r2SCAN+rVV10 gives Cs2PdCl4 (P4/mmm) a convex hull distance ΔE_hull of 8 meV atom⁻¹, a cohesive energy (E_coh) of 3.30 eV per atom and a crystal density of 3.39 g cm⁻³. As measured, it has a density of 3.39 g/cm³ (tetragonal).